| crystal | space group | theory | result |
|---|---|---|---|
| VNi2Ga | P4/mmm | DFT (LDA) | conventional cell volume 45.48 Å³; number of atoms in the cell 4 |
| Cs₂ICl₅ | P2₁/m | DFT-r2SCAN | unit cell volume 583.0 Å³; number of formula units Z 2 |
| TiWAl₆ | P4/mmm | DFT-PBEsol | unit cell volume 120.7 Å³; number of formula units Z 1 |
| NbAs | I4₁md | BEEF-vdW | cell volume 142.4 Å³; number of atoms in the cell 8; volume per atom 17.80 Å³ |
| CsCl-type IrAl | - | DFT (LDA) | unit cell volume (2 atoms) 26.41 Å³; volume per atom 13.20 Å³ |
| YPd₈Ga₄ | I4/mmm | DFT-r2SCAN | volume of the unit cell (Z = 2) 409.2 Å³ |
| C15 NbCo2 | Fd-3m | SevenNet-l3i5 (machine-learned potential) | unit-cell volume (24 atoms) 306.9 Å³; volume per atom 12.79 Å³ |
| Fr₂CsRbPt₂H₄ | Amm2 | BEEF-vdW | unit cell volume 568.9 Å³; number of formula units Z 2 |